{"formula": "Ba2SrPt7B2", "sg": "R-3m", "xc": "DFT-r2SCAN", "Sr quadrupolar coupling constant C_Q (absolute value) [MHz]": 83.5, "highest Sr NQR frequency [MHz]": 13.9, "asymmetry parameter of the electric field gradient at B": 0.00}
{"formula": "GdCu2Si2", "sg": "I4/mmm", "xc": "DFT-r2SCAN", "Cu quadrupolar coupling constant C_Q (absolute value) [MHz]": 7.78, "highest Cu NQR frequency [MHz]": 3.89, "zz component of the Si electric-field-gradient tensor in its principal axis system [×10²¹ V/m²]": 1.36, "asymmetry parameter of the electric field gradient at Si": 0.04}
{"formula": "BiTaF8", "sg": "P21/m", "xc": "r2SCAN+rVV10", "Ta quadrupolar coupling constant C_Q (absolute value) [MHz]": 249, "highest Ta NQR frequency [MHz]": 49.8}
{"formula": "Sc2Cu2Zn15", "sg": "R-3m", "xc": "DFT-r2SCAN", "Cu quadrupolar coupling constant C_Q (absolute value) [MHz]": 8.05, "highest Cu NQR frequency [MHz]": 4.02}
{"formula": "Rb2MgH3F", "sg": "Immm", "xc": "DFT-r2SCAN", "Mg quadrupolar coupling constant C_Q (absolute value) [MHz]": 5.58, "highest Mg NQR frequency [MHz]": 1.67, "zz component of the F electric-field-gradient tensor in its principal axis system [×10²¹ V/m²]": 4.73, "asymmetry parameter of the electric field gradient at F": 0.14}
{"formula": "HfTiAs2", "sg": "P63mc", "xc": "DFT-r2SCAN", "Ti quadrupolar coupling constant C_Q (absolute value) [MHz]": 11.8, "highest Ti NQR frequency [MHz]": 2.54}
{"formula": "vanadium digermanide (VGe2)", "sg": "I4/mmm", "xc": "DFT-r2SCAN", "Ge quadrupolar coupling constant C_Q (absolute value) [MHz]": 2.28, "highest Ge NQR frequency [MHz]": 0.380}
{"formula": "Cs3NaU3S8", "sg": "R-3m", "xc": "r2SCAN+rVV10", "Na quadrupolar coupling constant C_Q (absolute value) [MHz]": 1.08, "highest Na NQR frequency [MHz]": 0.539}
{"formula": "LaHfB4", "sg": "P6/mmm", "xc": "DFT-r2SCAN", "Hf quadrupolar coupling constant C_Q (absolute value) [MHz]": 802, "highest Hf NQR frequency [MHz]": 172, "zz component of the B electric-field-gradient tensor in its principal axis system [×10²¹ V/m²]": 0.34, "asymmetry parameter of the electric field gradient at B": 0.00, "B quadrupolar coupling constant C_Q (absolute value) [MHz]": 0.338, "highest B NQR frequency [MHz]": 0.169}
{"formula": "Sr2PdHfO6", "sg": "P21/c", "xc": "DFT-r2SCAN", "Hf quadrupolar coupling constant C_Q (absolute value) [MHz]": 112, "highest Hf NQR frequency [MHz]": 22.9}
{"formula": "CuInAl4Se8", "sg": "C2", "xc": "DFT-r2SCAN", "In quadrupolar coupling constant C_Q (absolute value) [MHz]": 39.8, "highest In NQR frequency [MHz]": 6.56}
{"formula": "ZrTaO4", "sg": "P21/c", "xc": "DFT-r2SCAN", "Ta quadrupolar coupling constant C_Q (absolute value) [MHz]": 602, "highest Ta NQR frequency [MHz]": 115}